Q: What does r2SCAN with HSE06 band edges give for a vacant Mg site in inverse spinel magnesium orthostannate [Imma] (site 4c at 0.25 0.25 0.25)?
A: The number of unpaired electrons in the +2 charge state is 0.00, the number of unpaired electrons in the 0 charge state is 0.00, the number of unpaired electrons in the -1 charge state is 1 and the number of unpaired electrons in the -2 charge state is 0.00.

Task: estimate the r2SCAN+rVV10 with HSE06 band edges result for a vacant Te site in K2Te (dipotassium telluride) [Fm-3m] (remark: further charges may be stable).
Answer: number of unpaired electrons in the +2 charge state 0.00, number of unpaired electrons in the +1 charge state 1 and number of unpaired electrons in the 0 charge state 0.00

Task: estimate the r2SCAN with HSE06 band edges result for the H interstitial in LaCO [C2/m].
Answer: number of unpaired electrons in the +1 charge state 0.00, number of unpaired electrons in the 0 charge state 1 and number of unpaired electrons in the -1 charge state 0.00

Task: estimate the r2SCAN+rVV10 with HSE06 band edges result for substitutional Co on the In site in CdIn4As4S [R3m] (site 3a at 0 0 0.2).
Answer: number of unpaired electrons in the 0 charge state 2 and number of unpaired electrons in the -1 charge state 3

Q: What does r2SCAN with HSE06 band edges give for substitutional Sb on the Te site in Zn2Te3O8 [C2/c] (site 8f at 0.14 0.2 0.05)?
A: The number of unpaired electrons in the +1 charge state is 0.00, the number of unpaired electrons in the 0 charge state is 1 and the number of unpaired electrons in the -1 charge state is 0.00.

Q: What does r2SCAN with HSE06 band edges give for substitutional Ni on the vanadium site in Ag2VO2(AsO4) [P-1]?
A: The number of unpaired electrons in the -2 charge state is 1 and the number of unpaired electrons in the -3 charge state is 2.

Q: What does r2SCAN with HSE06 band edges give for substitutional La on the Sr site in ordered Sr0.2Ca0.8O [C2/m] (remark: further charges may be stable)?
A: The number of unpaired electrons in the +1 charge state is 0.00 and the number of unpaired electrons in the 0 charge state is 1.

Q: What does r2SCAN with HSE06 band edges give for Ta vacancy in Ag2Ta4O11 [R-3c] (site 6b at 0 0 0)?
A: The number of unpaired electrons in the +3 charge state is 0.00, the number of unpaired electrons in the +2 charge state is 1, the number of unpaired electrons in the -1 charge state is 4, the number of unpaired electrons in the -2 charge state is 3, the number of unpaired electrons in the -4 charge state is 1 and the number of unpaired electrons in the -5 charge state is 0.00.

Q: What does r2SCAN+rVV10 with HSE06 band edges give for substitutional Cr on the Sn site in BaAu2SnS4 [C2221] (remark: further charges may be stable)?
A: The number of unpaired electrons in the 0 charge state is 2 and the number of unpaired electrons in the -1 charge state is 3.

Q: What does r2SCAN with HSE06 band edges give for substitutional Cu on the Mg site in MgSeO4 (magnesium selenate) [Pnma] (remark: further charges may be stable)?
A: The number of unpaired electrons in the +1 charge state is 2, the number of unpaired electrons in the 0 charge state is 1 and the number of unpaired electrons in the -1 charge state is 0.00.

Task: estimate the r2SCAN with HSE06 band edges result for S on P's site in RhSbP [P21/c] (remark: further charges may be stable).
Answer: number of unpaired electrons in the +1 charge state 0.00 and number of unpaired electrons in the 0 charge state 1